Simulation summary

DFT-HSE06 predicts that the SnYF<sub>7</sub> (10-1) surface (P2<sub>1</sub>/c, No. 14) (terminated by YF<sub>2</sub> over 3 F, from the bulk band edges) has a surface ionization potential of 10.80 eV. DFT-r2SCAN predicts that the Ag<sub>2</sub>VO<sub>6</sub>As (001) surface (P-1, No. 2) (terminated by half a layer of O over Ag, from the bulk band edges) has a surface ionization potential of 6.77 eV. DFT-HSE06 gives the Nb<sub>3</sub>LaO<sub>9</sub> (110) surface (C2/m, No. 12) (terminated by 2 O (out of NbO<sub>2</sub>) over O, Nb (out of NbO<sub>2</sub>), LaO, NbO<sub>2</sub>, O, NbO<sub>2</sub>, LaO, NbO<sub>2</sub>, O, NbO<sub>2</sub> and O, from the bulk band edges) a surface ionization potential of 7.70 eV. DFT-r2SCAN gives the Zr<sub>8</sub>Y<sub>2</sub>O<sub>19</sub> (001) surface (P-4m2, No. 115) (terminated by O over Zr, O and O, from the bulk band edges) a surface ionization potential of 7.62 eV. DFT-r2SCAN gives the (102) surface of CuTaS3 (Pnma) (ending in S over S, from the bulk band edges) a surface ionization potential of 5.84 eV. DFT-HSE06 predicts that the BaIn<sub>2</sub>P<sub>4</sub>O<sub>14</sub> (010) surface (C2/c, No. 15) (terminated by half a layer of O over half a layer of Ba, 2 P, half a layer of O and 2 O, from the bulk band edges) has a surface ionization potential of 7.82 eV. DFT-HSE06 gives the ordered Mg<sub>0.5</sub>Cd<sub>0.5</sub>Te (100) surface (Pmc2<sub>1</sub>, No. 26) (terminated by MgTe over CdTe, from the bulk band edges) a surface ionization potential of 6.00 eV. DFT-PBEsol gives the Ag<sub>3</sub>SiTe<sub>4</sub> (100) surface (I-42m, No. 121) (d<sub>slab</sub> = 12.3 Å) a surface ionization potential of 4.64 eV. DFT-HSE06 predicts that the spinel Ni<sub>2</sub>GeO<sub>4</sub> (100) surface (terminated by half a layer of Ni<sub>2</sub>O<sub>4</sub> over Ge, from the bulk band edges) has a surface ionization potential of 8.25 eV. DFT-PBEsol predicts that the CaBaGe (100) surface (Pnma, No. 62) (d<sub>slab</sub> = 4.2 Å) has a surface ionization potential of 2.35 eV. DFT-HSE06 predicts that the IrCuCa<sub>3</sub>O<sub>6</sub> (110) surface (C2/c, No. 15) (terminated by O over Ca, from the bulk band edges) has a surface ionization potential of 4.48 eV. r2SCAN+rVV10 predicts that the orthorhombic dirubidium tetrathiomolybdate(100) surface (Pnma) (S termination above Rb, from the bulk band edges) has a surface ionization potential of 5.29 eV. DFT-r2SCAN predicts that the Ga<sub>2</sub>GeO<sub>4</sub> (010) surface (Ama2, No. 40) (terminated by half a layer of O over Ge, from the bulk band edges) has a surface ionization potential of 7.77 eV. DFT-r2SCAN predicts that the Al<sub>2</sub>CuSi<sub>2</sub>As<sub>5</sub> (103) surface (C2, No. 5) has a surface ionization potential of 4.97 eV. DFT-r2SCAN gives the (100) surface of TlF3 (Pnma) (8.8 Å film) a surface ionization potential of 8.57 eV. DFT-r2SCAN gives the Cu<sub>5</sub>O<sub>10</sub>As<sub>2</sub> (110) surface (P-1, No. 2) (terminated by CuO over O, from the bulk band edges) a surface ionization potential of 6.25 eV.